At the rVV10 level, monoclinic Hf2Te3Se3 (Pm) shows a mean Te–neighbor distance (4 nearest neighbors) of 2.951 Å and a mean Se–neighbor distance (4 nearest neighbors) of 2.859 Å.